Formula, Symmetry, System, Method, Remark, Result, experiment
Ga2 La1 Rh1, Cmmm, -, r²SCAN, -, nearest neighbours (Rh–Ga) 2.53 Å; nearest neighbours (La–Rh) 3.25 Å, -
tetragonal double perovskite Sr2GaSbO6, -, -, r²SCAN, -, density 6.30 g/cm³; energy above competing phases -13 meV/atom; cohesive energy 5.07 eV/atom, density = 6.22 g/cm³ (tetragonal)
Rb4Cd3SnBr12, Im-3m, -, r2SCAN+rVV10, -, mean Bader basin volume (Rb) 32.4 Å³; mean Bader basin volume (Cd) 16.6 Å³; mean Bader basin volume (Sn) 20.5 Å³; mean Bader basin volume (Br) 39.7 Å³, -
TiS2, P-3m1, -, HSE06, -, calculated least direct gap 1.19 eV, -
Y3SbO7, Cmcm, "(110) surface, ending in half a plane of O over 3 O, from the bulk band edges", HSE06, -, surface ionization energy 7.78 eV, -
Bi6 Ca8 Sr1, R-3, -, r2SCAN+rVV10, -, hole mass (in the ab plane) 1.6 m_e; hole mass (along c) 0.16 m_e, -
NiRh6Ir5, Cmmm, -, r²SCAN, -, resistivity times mean free path along worst axis 6.78 ×10⁻¹⁶ Ω m², -
As1 La5 Sn3, P6_3/mcm, -, HSE06, -, calculated band gap 0.00 eV, -
Ga2 S3, Imm2, electrons, r2SCAN with spin–orbit coupling, -, Seebeck coefficient at 300 K (doping 1e+18 per cm³) -328 μV/K; Seebeck coefficient at 300 K (doping 1e+19 per cm³) -148 μV/K; Seebeck coefficient at 300 K (doping 1e+20 per cm³) -47 μV/K, -
C1 Cs1 F1 O3 Sr1, P-6m2, +0.75% equibiaxial strain in (11-20), r²SCAN, -, strain normal to the (11-20) plane -0.533 %, -
Pd1 Sr1 Zn11, C2/m, -, r²SCAN, -, width of hyperbolic range 0.00 eV; mean interband ε2 from 800 to 2500 nm 55, -
Ca4 H6 O1, P4_2/nmc, -, r²SCAN, -, electron density of states mass 1.6 m_e; effective density of conduction states at 300 K 5e+19 per cm³; distance to the next conduction band 0.14 eV; hole mass 3.7 m_e; hole density of states mass 9.6 m_e; effective density of valence states at 300 K 7.5e+20 per cm³, -
CoAgInSe3, Cm, -, MACE-MPA-0 (machine-learned potential), not the ground state, lowest optical phonon at the zone centre (negative if imaginary) 34.65 cm⁻¹, -
Ga2 Mg1 Rh3, P-3m1, -, r²SCAN, -, mean interband ε2 from 800 to 2500 nm 23, -
La2 Te3 Th1, Immm, -, r²SCAN, -, energy of formation -1.60 eV/atom, -
Ce1 Cs1 I4, C2/c, -, r2SCAN+U, -, field gradient Vzz (Cs) 4.31 ×10²¹ V/m²; field gradient's asymmetry (Cs) 0.57; quadrupole coupling size (Cs) 0.357 MHz; highest NQR line (Cs) 0.074 MHz, -